Formula	Space group	Theory	Result
orthorhombic EuCdGeS4	Ama2	DFT (PBEsol)	unit cell volume 639.0 Å³; number of atoms in the cell 28
cubic Ba2TiHfO6	Fm-3m	PBEsol+U	unit cell volume 544.6 Å³; number of formula units Z 4; volume per atom 13.61 Å³
tetragonal Ti2Au	I4/mmm	r2SCAN meta-GGA	unit cell volume 101.9 Å³; number of atoms in the cell 6
monoclinic AgCuAl2Te2Se2	C2	r²SCAN+rVV10	unit cell volume (16 atoms) 409.8 Å³
LiCuFeF6	P42nm	DFT (PBEsol)	unit cell volume 196.7 Å³; number of atoms in the cell 18
Ru3PtAl4	Pmmm	HSE06 hybrid DFT	unit cell volume (8 atoms) 106.5 Å³
tetragonal Mn5NiCo4	P4/mmm	PET-OMat-S (machine-learned potential)	unit cell volume 117.8 Å³; number of atoms in the cell 10; volume per atom 11.78 Å³
CsTlBr3	Fm-3m	DFT (PBEsol)	unit cell volume (40 atoms) 1501 Å³